DFT results

Task: estimate the r2SCAN meta-GGA result for ZrFeNi [Imma, #74].
Answer: mean Bader charge (Zr) 1.34 e, mean Bader charge (Fe) -0.43 e and mean Bader charge (Ni) -0.90 e